Simulation summary

La2Y2Sc2O9 (Cm), neutral Y-on-La antisite (site 1 of 2), 30-atom cell, from the pure elements
functional: HSE06 hybrid DFT
remark: doubtful: it includes the strain energy of another functional's geometry
formation energy: -0.38 eV

Zr2AuAl3 intermetallic (R-3m, #166), neutral vacancy on the gold sublattice (VAu), 48-atom cell, from the pure elements
functional: HSE06 hybrid DFT
remark: doubtful: it includes the strain energy of another functional's geometry
formation energy: 2.98 eV

ordered CdS0.875Se0.125 (P3m1, #156), neutral selenium antisite on the sulfur site (SeS) (site 1 of 7), 48-atom cell, from the pure elements
functional: MACE-MPA-0 (machine-learned potential)
formation energy: 0.04 eV

copper germanide Cu5Ge (C2/m, #12), neutral germanium antisite on the copper site (GeCu) (site 2 of 3), 36-atom cell, Cu-rich
functional: r2SCAN+D3(BJ)-ATM
remark: doubtful: it includes the strain energy of another functional's geometry
formation energy: 0.69 eV

Mg3Sc4Rh intermetallic (P4/mmm, #123), neutral vacancy on the scandium sublattice (VSc) (13-fold site), 32-atom cell, from the pure elements
functional: GGA-PBEsol
formation energy: 2.09 eV

strontium antimonide SrSb2 (P21/m, #11), neutral vacancy on the strontium sublattice (VSr), Sr-rich
functional: r2SCAN+rVV10
formation energy: 3.12 eV

N5O2Zr5 (C2/m, #12), neutral vacancy on the zirconium sublattice (VZr) (next to 4 N and 2 O), 36-atom cell, from the pure elements
functional: GGA-PBEsol
formation energy: 7.37 eV

As2BaO8Pt (C2/m, #12), neutral argon in an interstitial position (Ar_i), 36-atom cell, from the pure elements
functional: r2SCAN meta-GGA
formation energy: 1.90 eV

MgZn2Te3 (Cmc21), neutral Zn-on-Mg antisite, 24-atom cell, from the pure elements
functional: r2SCAN+D3(BJ)-ATM
formation energy: 1.00 eV

C3Si2W (P3m1, #156), neutral hydrogen in an interstitial position (H_i), 24-atom cell, from the pure elements
functional: DFT-LDA
remark: doubtful: it includes the strain energy of another functional's geometry
formation energy: -0.15 eV

Ca3Li4N6Si2 (C2/m, #12), neutral interstitial nitrogen (N_i), 30-atom cell, from the pure elements
functional: MACE-MPA-0 (machine-learned potential)
formation energy: 1.73 eV

copper tantalum oxide Cu3Ta7O19 (P63/m, #176), neutral vacancy on the copper sublattice (VCu), Cu-rich
functional: r2SCAN meta-GGA
formation energy: -0.15 eV

ordered In0.375Ga0.5Al0.125As (Cm, #8), neutral vacancy on the indium sublattice (VIn) (site 2 of 3), 32-atom cell, from the pure elements
functional: r2SCAN+SOC
remark: doubtful: it includes the strain energy of another functional's geometry
formation energy: 3.52 eV

barium scandium hafnium oxide Ba2ScHfO6 (Fm-3m, #225), neutral interstitial scandium (Sc_i), 30-atom cell, from the pure elements
functional: SevenNet-0 (machine-learned potential)
formation energy: -5.92 eV

Ta3Mo5 (R3m), neutral Ta-on-Mo antisite (site 1 of 5), 32-atom cell, Ta-rich
functional: r2SCAN meta-GGA
formation energy: -0.54 eV

Mg2Co2AgZn5 intermetallic (P4/mbm, #127), neutral vacancy on the silver sublattice (VAg), Ag-rich
functional: r2SCAN meta-GGA
formation energy: 1.00 eV

copper fluoride CuF3 (P6322, #182), neutral vacancy on the copper sublattice (VCu), 24-atom cell, Cu-rich
functional: GGA-PBEsol
formation energy: 6.45 eV

Cs2P2Si (Ibam, #72), neutral vacancy on the cesium sublattice (VCs), Cs-rich
functional: r2SCAN+rVV10
formation energy: 1.97 eV

palladium zirconium molybdenum selenide PdZrMoSe6 (Cm, #8), neutral vacancy on the selenium sublattice (VSe) (site 4 of 6), 27-atom cell, from the pure elements
functional: r2SCAN+rVV10
formation energy: 1.09 eV

Ti3MnFe2 (P4/mmm), neutral Mn-on-Fe antisite, 24-atom cell, from the pure elements
functional: r2SCAN meta-GGA
remark: doubtful
formation energy: 0.18 eV

VIrRh2 intermetallic (P4/mmm, #123), neutral vacancy on the vanadium sublattice (v_V), 32-atom cell, from the pure elements
functional: GGA-PBEsol
formation energy: 3.62 eV

CuMgF5 (C2/c), neutral Mg vacancy, Mg-rich
functional: r2SCAN meta-GGA
formation energy: 12.81 eV

strontium copper bismuth selenide SrCuBiSe3 (P-1, #2), neutral xenon in an interstitial position (Xe_i), 36-atom cell, from the pure elements
functional: HSE06 hybrid DFT
remark: doubtful: it includes the strain energy of another functional's geometry
formation energy: 2.22 eV

Cu6Zn6In intermetallic (C2/m, #12), neutral copper antisite on the zinc site (CuZn) (site 3 of 3), 26-atom cell, from the pure elements
functional: HSE06 hybrid DFT
remark: doubtful: it includes the strain energy of another functional's geometry
formation energy: 0.17 eV